Calculated properties

Q: What does DFT-r2SCAN give for intermetallic Ir5AuZn6 [Immm]?
A: The ρλ product along the least favorable axis is 14.3 ×10⁻¹⁶ Ω m².

Task: estimate the DFT-r2SCAN result for platinum gallium germanide (Pt3Ga2Ge) [P2_1/m].
Answer: ρλ product along the least favorable axis 41.6 ×10⁻¹⁶ Ω m²

Task: estimate the DFT-r2SCAN result for intermetallic CaY3Rh4 [P4/mmm].
Answer: ρλ product along the least favorable axis 13.8 ×10⁻¹⁶ Ω m²

Q: What does DFT-r2SCAN give for intermetallic Sc3Mg2Cu [P4/mmm]?
A: The ρλ product along the least favorable axis is 18.7 ×10⁻¹⁶ Ω m².

Task: estimate the DFT-r2SCAN result for magnesium ruthenium boride (MgRu2B2) [P4/mbm].
Answer: ρλ product along the least favorable axis 23.8 ×10⁻¹⁶ Ω m²

Q: What does DFT-r2SCAN give for intermetallic YSc3 [Pmmn]?
A: The ρλ product along the least favorable axis is 31.5 ×10⁻¹⁶ Ω m² and the spin polarization of the current is -2 %.

Task: estimate the DFT-r2SCAN result for hafnium aluminum tin carbide (Hf4AlSnC2) [P-6m2].
Answer: ρλ product along the least favorable axis 27.9 ×10⁻¹⁶ Ω m²

Q: What does DFT-r2SCAN give for intermetallic SrAg [Pnma]?
A: The ρλ product along the least favorable axis is 33.5 ×10⁻¹⁶ Ω m².

Q: What does DFT-r2SCAN give for intermetallic TiPt2Zn3 [C2/m]?
A: The ρλ product along the least favorable axis is 59.2 ×10⁻¹⁶ Ω m².

Q: What does DFT-r2SCAN give for MnCo2InC [P4/mmm]?
A: The ρλ product along the least favorable axis is 44.7 ×10⁻¹⁶ Ω m².

Q: What does DFT-r2SCAN give for intermetallic Y10RuGa3 [P6_3/mmc]?
A: The ρλ product along the least favorable axis is 47.4 ×10⁻¹⁶ Ω m².

Q: What does DFT-r2SCAN give for intermetallic MgNi2Ir [Cmmm]?
A: The ρλ product along the least favorable axis is 9.01 ×10⁻¹⁶ Ω m².

Task: estimate the DFT-r2SCAN result for intermetallic Pd4Ag3 [I4/mmm].
Answer: ρλ product along the least favorable axis 13.9 ×10⁻¹⁶ Ω m²

Q: What does DFT-r2SCAN give for intermetallic Pd12CuGa3 [P4/mmm]?
A: The ρλ product along the least favorable axis is 17.1 ×10⁻¹⁶ Ω m².

Q: What does DFT-r2SCAN give for intermetallic ScMg3Pd2 [Pmc2_1]?
A: The ρλ product along the least favorable axis is 18.1 ×10⁻¹⁶ Ω m².

Task: estimate the DFT-r2SCAN result for intermetallic Pd4Cu3Ga [I4/mmm].
Answer: ρλ product along the least favorable axis 16.2 ×10⁻¹⁶ Ω m²

Q: What does DFT-r2SCAN give for intermetallic YAgGa2 [Cmcm]?
A: The ρλ product along the least favorable axis is 21.4 ×10⁻¹⁶ Ω m².

Task: estimate the DFT-r2SCAN result for intermetallic AgAu3Zn2 [Cmmm].
Answer: ρλ product along the least favorable axis 11.2 ×10⁻¹⁶ Ω m²

Task: estimate the DFT-r2SCAN result for intermetallic Co4PdPt5 [P4/mmm].
Answer: ρλ product along the least favorable axis 16.0 ×10⁻¹⁶ Ω m² and spin polarization of the current 37 %

Task: estimate the r2SCAN+rVV10 result for Sb11S18 [P1].
Answer: ρλ product along the least favorable axis 982 ×10⁻¹⁶ Ω m²

Q: What does DFT-r2SCAN give for intermetallic CrFeIr6 [P4/mmm]?
A: The ρλ product along the least favorable axis is 8.58 ×10⁻¹⁶ Ω m² and the spin polarization of the current is -16 %.

Task: estimate the DFT-r2SCAN result for V5FeSi2 [P-4m2].
Answer: ρλ product along the least favorable axis 29.1 ×10⁻¹⁶ Ω m²

Q: What does DFT-r2SCAN give for Pd4SbTe [Cmc2_1]?
A: The ρλ product along the least favorable axis is 57.2 ×10⁻¹⁶ Ω m².

Task: estimate the DFT-r2SCAN result for intermetallic TiV2Pd [Ama2].
Answer: ρλ product along the least favorable axis 30.8 ×10⁻¹⁶ Ω m² and spin polarization of the current -2 %

Q: What does DFT-r2SCAN give for intermetallic Ti6Ir5Cu [Immm]?
A: The ρλ product along the least favorable axis is 14.6 ×10⁻¹⁶ Ω m².

Q: What does DFT-r2SCAN give for BiNbSe2 [R-3m]?
A: The ρλ product along the least favorable axis is 34.7 ×10⁻¹⁶ Ω m².

Q: What does DFT-r2SCAN give for Sc2Ni2Sn [Immm]?
A: The ρλ product along the least favorable axis is 36.1 ×10⁻¹⁶ Ω m².

Task: estimate the DFT-r2SCAN result for Hf5Ga2Sb [I4/mcm].
Answer: ρλ product along the least favorable axis 23.8 ×10⁻¹⁶ Ω m²

Task: estimate the DFT-r2SCAN result for intermetallic YMgIn [P-62m].
Answer: ρλ product along the least favorable axis 134 ×10⁻¹⁶ Ω m²

Task: estimate the DFT-r2SCAN result for Hf2TiPd4As4 [Pm].
Answer: ρλ product along the least favorable axis 248 ×10⁻¹⁶ Ω m²

Q: What does DFT-r2SCAN give for intermetallic Ta3NbW2 [P4/mmm]?
A: The ρλ product along the least favorable axis is 12.6 ×10⁻¹⁶ Ω m².

Q: What does DFT-r2SCAN give for Ti2Ni2PdPtAl2 [P-4m2]?
A: The ρλ product along the least favorable axis is 10.7 ×10⁻¹⁶ Ω m².